DFT results

## tetragonal Cs2KAuF6 (P4/mmm, #123), gap: HSE06, wavelength: 589, thickness: 500
r2SCAN+rVV10 with independent particles and HSE06's gap, where absorption reaches 1 per μm results
remark: by direct transitions alone, 4.34 eV above the indirect gap
photon energy at α = 1 × 10⁴ cm⁻¹: 6.64 eV

## tetragonal CdInGaTe4 (I-4, #82)
r2SCAN+rVV10 with independent particles and r2SCAN+rVV10's gap, where absorption reaches 1 per μm results
photon energy at α = 1 × 10⁴ cm⁻¹: 1.16 eV